Calculated properties

Crystal	Symmetry	Method	Result
In2Ga2SeTe3	Fmm2	RPBE	unit cell volume (32 atoms) 1049 Å³
BrCsO3	R3m, no. 160	DFT-r2SCAN	volume of the conventional unit cell (hexagonal axes) 302.4 Å³; number of formula units Z 3; volume per atom 20.16 Å³
Hf2O8TiZr	Pm, no. 6	DFT-PBEsol	unit cell volume 132.4 Å³; number of atoms in the cell 12
BiSSc2	R-3m, no. 166	DFT-HSE06	cell volume (hexagonal axes) 260.5 Å³; number of atoms in the cell 12; volume per atom 21.71 Å³
AuPd2Ta	R-3m, no. 166	PET-MAD-S 1.6 (machine-learned potential)	unit cell volume (hexagonal axes) 197.2 Å³; number of formula units Z 3
Rb2Li4PSb	Pmm2	PET-MAD-S 1.6 (machine-learned potential)	cell volume 212.1 Å³; number of formula units Z 1
NiPTe3	R-3, no. 148	rev-vdW-DF2	unit-cell volume (hexagonal axes, 30 atoms) 717.9 Å³
CoMo3	Pm-3n, no. 223	DFT-r2SCAN	conventional cell volume 115.8 Å³; number of atoms in the cell 8; volume per atom 14.48 Å³
Ca2O3Ta	C2/m, no. 12	DFT-r2SCAN	unit cell volume (12 atoms) 146.8 Å³
Fe3Li4O8	P4332, no. 212	r2SCAN+U	unit cell volume 556.8 Å³; number of atoms in the cell 60
Sc2GeSb	R-3m	r2SCAN+rVV10	volume of the unit cell (hexagonal axes, 12 atoms) 274.4 Å³
W3VS2Se6	P3m1	PBE+D3(BJ)	volume of the unit cell (Z = 1) 228.4 Å³
TaV2Ge2	P4/mbm	DFT (LDA)	conventional cell volume 141.9 Å³; number of atoms in the cell 10
skippenite (Bi2Se2Te)	-	GFN1-xTB (tight binding)	cell volume (hexagonal axes) 410.1 Å³; number of formula units Z 3
Cl3Gd2	C2/m, no. 12	r2SCAN+rVV10	unit cell volume 531.4 Å³; number of atoms in the cell 20
AgCl6GeTl	P312, no. 149	BLYP	unit-cell volume (9 atoms) 290.0 Å³; volume per atom 32.22 Å³